Calculated properties

Compound, Symmetry, Functional, Remark, Result
SC16 GaAs, Pa-3, GFN1-xTB (tight binding), -, unit cell volume 353.5 Å³; number of atoms in the cell 16
monoclinic SbBO₃, Pc, rev-vdW-DF2, -, unit-cell volume 136.3 Å³; number of formula units Z 2
BaSrHgP2, Cmc21, SevenNet-l3i5 (machine-learned potential), -, unit cell volume (Z = 4) 581.2 Å³
orthorhombic BaAg₂ZrTe₄, Cmm2, PBEsol, -, volume of the unit cell (Z = 2) 523.0 Å³
monoclinic CdHg₅S₆, C2, PET-OMat-S (machine-learned potential), -, volume of the conventional unit cell (Z = 2) 628.1 Å³; volume per atom 26.17 Å³
hexagonal Ca₃N₂, P6₃/mmc, r2SCAN, -, unit cell volume (Z = 2) 189.5 Å³
TaCu5, P4/mmm, MACE-MPA-0 (machine-learned potential), doubtful: it relaxed to a cell whose proportions differ from the given one's by over 8%, unit cell volume 78.15 Å³; number of formula units Z 1
cubic Cu₃BiS₄, P4̄3m, r2SCAN, -, unit cell volume 161.9 Å³; number of formula units Z 1